Simulation summary

[VASP (PBE)] 10 µm of hexagonal (2H) carbon with a dopant density of 2×10¹⁵ cm⁻³: breakdown voltage VB = 2750 V, electron drift velocity vd at breakdown = 1.52 10⁷ cm/s
[VASP (mBJ)] AlSb region 0.95 µm thick with a doping level of 1 × 10¹⁵ cm⁻³: breakdown voltage VB = 31.7 V, electron drift velocity vd at breakdown = 0.550 10⁷ cm/s, electric field F at αh = 10⁴ cm⁻¹ = 0.377 MV/cm
[PBE bands corrected to HSE06 with PBE electron-phonon scattering, in energy-diffusion and device equations] AlGaN₂ (2H polytype, 10 µm layer, dopant conc. 2E+15 cm⁻³): breakdown voltage VB = 2890 V
[VASP (PBE)] 20 µm of 3C-AlGaN2, doped to 2.8e16 cm⁻³: breakdown voltage VB = 711 V, common logarithm of the tunnelling current at the onset of breakdown = -4.21 A/cm², electron drift velocity vd at breakdown = 0.960 10⁷ cm/s